Computed values

AlBr3Cl4Te (P213, #198) / r²SCAN+D4 / unit cell volume (36 atoms): 1228 Å³ / volume per atom: 34.11 Å³
Ca2HgZnTe4 (R3m) / r2SCAN / unit cell volume (hexagonal axes, 24 atoms): 902.4 Å³
AlAs6Ga7Sb2 (Pm, #6) / PBEsol / unit cell volume: 387.1 Å³ / number of formula units Z: 1
Cs2RbBiO4 (cesium rubidium bismuth oxide) (Pmmn, #59) / r²SCAN+rVV10 / unit cell volume: 403.2 Å³ / number of formula units Z: 2
CdS6Se2Zn7 (P3m1, #156) / PET-OMAD-S (machine-learned potential) / unit cell volume: 330.3 Å³ / number of atoms in the cell: 16 / volume per atom: 20.64 Å³
Lu2Rh5B4 (lutetium rhodium boride) (Fmmm, #69) / PET-OMat-S (machine-learned potential) / unit cell volume: 586.1 Å³ / number of formula units Z: 4 / volume per atom: 13.32 Å³
TiC (P-6m2) / r2SCAN / unit cell volume: 21.58 Å³ / number of atoms in the cell: 2 / volume per atom: 10.79 Å³
intermetallic Sc2WMo4 (I4/mmm, #139) / r2SCAN / unit cell volume (Z = 2): 249.2 Å³
intermetallic Sc2Pd4Zn3 (C2/m, #12) / PET-OMat-S (machine-learned potential) / unit cell volume (Z = 2): 287.4 Å³ / volume per atom: 15.97 Å³
KNiAs (potassium nickel arsenide) (P63/mmc, #194) / r²SCAN+rVV10 / unit cell volume (Z = 2): 138.8 Å³
RhIr3Si4 (rhodium iridium silicide) (Pm, #6) / r2SCAN / unit cell volume: 111.8 Å³ / number of formula units Z: 1 / volume per atom: 13.97 Å³
Sr4Mo4O11 (strontium molybdenum oxide) (C2/m, #12) / r2SCAN / unit cell volume (38 atoms): 497.4 Å³
CuMn4Cr3F20 (copper manganese chromium fluoride) (P-1, #2) / r²SCAN+U / unit cell volume (28 atoms): 355.6 Å³
Pt5PdCo6 (Immm) / EAM (force field) / unit cell volume (24 atoms): 309.6 Å³
Y2Ni3ZnGe4 (yttrium nickel zinc germanide) (P-4m2, #115) / MACE-MPA-0 (machine-learned potential) / unit cell volume: 166.7 Å³ / number of atoms in the cell: 10
SnGe (tin germanide) (R-3m, #166) / GFN1-xTB (tight binding) / unit cell volume (hexagonal axes, 12 atoms): 340.8 Å³
IrP (iridium phosphide) (Pnma, #62) / PBEsol / unit cell volume (Z = 4): 113.5 Å³
H2O5V2 (C2/m, #12) / r2SCAN / unit cell volume (Z = 2): 166.7 Å³
Al8As3N4P (Cm, #8) / SevenNet-l3i5 (machine-learned potential) / unit cell volume: 489.2 Å³ / number of atoms in the cell: 32
SrPd2As2 (strontium palladium arsenide) (I4/mmm, #139) / r2SCAN / unit cell volume (Z = 2): 199.3 Å³ / volume per atom: 19.93 Å³
SrGa6 (P4/mmm) / PET-OMat-S (machine-learned potential) / unit cell volume: 151.8 Å³ / number of atoms in the cell: 7
cerussite (CO3Pb) (Pnma, #62) / LDA / unit cell volume: 254.0 Å³ / number of formula units Z: 4
CdSe (cadmium selenide) (P63/mmc, #194) / PBE / unit cell volume (Z = 2): 95.46 Å³ / volume per atom: 23.87 Å³
intermetallic AlCu (Pm-3m, #221) / PBE / unit cell volume (2 atoms): 26.86 Å³